Calculations on Cs2CaI4 (cesium calcium iodide) (space group I4/mmm, No. 139) with r²SCAN yield a V/N of 51.8 Å3/atom. With r²SCAN, we obtain for Mn3Ni20P6 (manganese nickel phosphide) (space group Fm-3m, No. 225) a μ_0M_s of 0.52 T and a DOS spin polarization at EF of 1 %. Calculations on BaMn2As2 (space group I4/mmm) with HSE yield a theoretical direct band gap of 1.39 eV. Calculations on a N_i center in ordered Ga0.25Al0.75N (space group Pmn21, No. 31) (at the chemical potential limit most favorable to the defect) with r2SCAN with HSE06 band edges (remark: further charges may be stable) yield a ΔEf(q = +3) with the Fermi energy at the VBM of 3.13 eV, a ΔEf(q = +2) with the Fermi energy at the VBM of 3.08 eV, a ΔEf(q = +1) with the Fermi energy at the VBM of 3.55 eV, a ΔEf(q = 0) with the Fermi energy at the VBM of 5.80 eV, a ΔEf(q = -1) with the Fermi energy at the VBM of 8.38 eV and a ΔEf(q = -2) with the Fermi energy at the VBM of 14.13 eV. With r²SCAN, we obtain for the (001) surface of Sr3In4Pb (space group Cmcm) (ending in half a plane of SrPb over Sr) a vacuum work function of 3.08 eV. Calculations on UHfN2 (uranium hafnium nitride) (space group R-3m, No. 166) with r²SCAN yield a ratio of absorption cross-section to particle volume for a small sphere suspended in water at wavelengths of 400 to 700 nm of 24 μm²/μm³ and a ratio of absorption cross-section to particle volume for a small sphere suspended in water at wavelengths of 700 to 1350 nm of 6.5 μm²/μm³. With r²SCAN, we obtain for YMg4Rh (space group Pmma) a reflectivity (450 nm) of 54 %, a reflectivity (550 nm) of 61 %, a reflectivity (633 nm) of 63 % and a reflectivity (650 nm) of 64 %. Calculations on free holes in Rh2O3(II)-type indium sesquioxide with r2SCAN + spin-orbit coupling (remark: The undoped crystal's own electrons and holes change the coefficient by 10 μV/K or more up to 10¹⁸ per cm³ at 900 K, and the second set's often at heavier doping and lower temperature too. Those values hang on the gap, and on giving electrons and holes the same relaxation time. r2SCAN usually makes a gap too narrow. HSE06 gives these bands a gap of 2.48 eV; The holes are so heavy that they may hop rather than move in bands, which the calculation assumes) yield an absolute Seebeck coefficient S(T = 300 K) at doping level N = 1e+18 cm⁻³ of 818 μV/K, an absolute Seebeck coefficient S(T = 300 K) at doping level N = 1e+19 cm⁻³ of 620 μV/K, an absolute Seebeck coefficient S(T = 300 K) at doping level N = 1e+20 cm⁻³ of 423 μV/K and an absolute Seebeck coefficient S(T = 300 K) at doping level N = 1e+21 cm⁻³ of 235 μV/K.